Computed values

- rhombohedral K3 La3 Se8 Zr1 in R-3m: r2SCAN+rVV10 calculated energy band gap 2.0 eV
- rhombohedral Cs2 F6 Rb1 Rh1 in R-3: SevenNet-0 (machine-learned potential) E_f -2.4 eV/atom
- orthorhombic Br2 Cl1 Pm1 in Cmcm: r2SCAN+rVV10 m_h* (∥ c) 0.54 m0, b-axis hole mass m_h,b 3.3 m0, hole effective mass along the a axis 4.2 m0
- tetragonal Hf4 Mg1 Rh5 in P4/mmm: r²SCAN ε″ (interband, 3 eV) 9.5, ε″ (interband, 5 eV) 13